First-principles data

| formula | symmetry | system | functional | remark | result |
|---|---|---|---|---|---|
| ZnCo2F6 | P-31m, No. 162 | temperature: 300 K | r2SCAN+U | - | intragrain lattice thermal conductivity along a for a grain size of 100 nm 4.8 W/mK; b-axis lattice thermal conductivity of a single 100 nm grain 4.8 W/mK; c-axis lattice thermal conductivity of a single 100 nm grain 4.5 W/mK |
| SiO2(amorphous)/HfO2(largely crystalline) with a layer of 75% Li–25% Dy mixed oxide | - | - | r²SCAN | a learned potential made the glass | gate threshold voltage shift -0.707 V; additional thickness 1.309 angstrom; E_form per cation w.r.t. crystalline oxide -0.531 eV |
| V3W3B4 | Amm2, No. 38 | - | r²SCAN | - | reflectivity at 450 nm 50 %; reflectivity at 550 nm 57 %; reflectivity at 633 nm 58 %; reflectivity at 650 nm 57 % |
| Mg2ZrFe9 | R-3m, No. 166 | - | r²SCAN | - | N(E_F) 0.62 per eV per atom |
| GdO2(001) slab | C2/m, No. 12 | O termination above Gd | r²SCAN | - | local magnetic moment of the topmost Gd atoms 6.86 μB |
| NH4NaSO4·2H2O | P212121 | - | r2SCAN+rVV10 | - | 2p orbital population per N atom (occupied states) 4.2; occupied N 2p band centre relative to the VBM -6.65 eV; 1s orbital population per H atom (occupied states) 0.4; occupied H 1s band centre relative to the VBM -6.75 eV; 3p orbital population per S atom (occupied states) 1.2; occupied S 3p band centre relative to the VBM -5.61 eV |
| BiAlF6 | R-3, No. 148 | - | SevenNet-l3i5 (machine-learned potential) | without LO-TO splitting | top zone-centre optical mode 600 1/cm |
| ordered CaPt2Ga1.5Al0.5 | P-4m2, No. 115 | neutral Pt vacancy defect (site 2 of 3), relative to the pure elements, supercell of 30 atoms | HSE06 | doubtful: it includes the strain energy of another functional's geometry | E_f 2.23 eV |
| Bi2W3O10(TeO3)2 | C2/c, No. 15 | Sn-on-Te substitution | the study of a defect in HSE06 (with r2SCAN's lattice and size correction) | - | HSE06 acceptor ionisation energy of the defect, measured from the top of the valence band 2.31 eV; HSE06 depth of the defect's deepest level from the nearer band edge 2.02 eV |
| Ti3VC2Sb2 | P3m1, No. 156 | - | r²SCAN | - | Ti 3d partial density of states at the Fermi level per eV per Ti atom 0.68; V 3d partial density of states at the Fermi level per eV per V atom 0.60; C 2p partial density of states at the Fermi level per eV per C atom 0.066; Sb 5s partial density of states at the Fermi level per eV per Sb atom 0.022; Sb 5p partial density of states at the Fermi level per eV per Sb atom 0.25 |
| Ag5PdF8 | I-4 | - | r²SCAN | - | average electron effective mass 17.00 mₑ |
| ordered Ge0.25Si0.75 | Pmmn, No. 59 | (001) in-plane biaxial strain of +1.5% | GGA-PBEsol | - | theoretical band gap 0.22 eV |
| ordered AgIn0.5Ga0.5S2 | I-4, No. 82 | S vacancy defect, defect formation energy minimized over growth conditions | r2SCAN with HSE06 band edges | - | formation energy at the VBM for charge state +2 0.44 eV; formation energy at the VBM for charge state 0 1.78 eV; formation energy at the VBM for charge state -1 3.35 eV; formation energy at the VBM for charge state -2 5.45 eV |
| K2PbP2O7 | P-1, No. 2 | - | r²SCAN | - | Bader partial charge averaged over K sites 0.88 e; Bader partial charge averaged over Pb sites 1.51 e; Bader partial charge averaged over P sites 3.84 e; Bader partial charge averaged over O sites -1.56 e |
| LaBiO4 | I4_1/a, No. 88 | - | r2SCAN + SOC | - | equilibrium electron-hole pair density of the undoped crystal at 900 K 1.2e+16 per cm³ |
| ZrPt5Sb | P4/mmm, No. 123 | - | r²SCAN | - | theoretical band gap 0.00 eV |
| PrNi3In6 | Pmmn, No. 59 | - | r²SCAN | - | reflectivity at 450 nm 53 %; reflectivity at 550 nm 54 %; reflectivity at 633 nm 54 %; reflectivity at 650 nm 54 % |
| TiTa2Nb2 | R-3m, No. 166 | spin-orbit: if heavy | Eliashberg theory (on r2SCAN's linear response, with PBEsol's spin-orbit correction) | - | clean-limit coherence length 12.1 nm; superconducting gap variation across the Fermi surface (r2SCAN, SOC-corrected where applicable) 17 %; λ × mean-squared phonon energy from r2SCAN (SOC correction included, if any) 344 meV² |
| ScFePt2 | P4/mmm, No. 123 | - | r²SCAN | - | intraband plasma frequency 4.34 eV; v_F,rms 5.74 ×10⁵ m/s; ρ_0 × λ 16.0 ×10⁻¹⁶ Ω m²; minimum unscreened plasma frequency 3.11 eV; Drude plasma energy (maximum over directions) 6.10 eV; ρλ product along the best axis 7.94 ×10⁻¹⁶ Ω m² |
| Sc2V2C3 | C2/m, No. 12 | - | r²SCAN | - | Bader partial charge averaged over Sc sites 1.65 e; Bader partial charge averaged over V sites 1.20 e; Bader partial charge averaged over C sites -1.90 e |
| Y3Ir7Ga2 | R-3m, No. 166 | - | r²SCAN | - | intraband plasma frequency 2.10 eV; v_F,rms 2.29 ×10⁵ m/s; ρ_0 × λ 27.7 ×10⁻¹⁶ Ω m²; minimum unscreened plasma frequency 2.04 eV; Drude plasma energy (maximum over directions) 2.12 eV; ρλ product along the best axis 27.1 ×10⁻¹⁶ Ω m² |
| Sc4Cu2Ga5 | P2/m, No. 10 | - | r²SCAN | - | bulk resistivity times mean free path along the axis where the product is largest 18.1 ×10⁻¹⁶ Ω m² |
| ScZr4Zn | Cmmm | - | GGA-PBEsol | without LO-TO splitting | top zone-centre optical mode 209 1/cm |
| monoclinic lanthanum orthotantalate | - | mobile electrons | HSE06 + SOC | - | absolute Seebeck coefficient S(T = 300 K) at doping level N = 1e+18 cm⁻³ -648 μV K⁻¹; absolute Seebeck coefficient S(T = 300 K) at doping level N = 1e+19 cm⁻³ -451 μV K⁻¹; absolute Seebeck coefficient S(T = 300 K) at doping level N = 1e+20 cm⁻³ -260 μV K⁻¹; absolute Seebeck coefficient S(T = 300 K) at doping level N = 1e+21 cm⁻³ -89 μV K⁻¹ |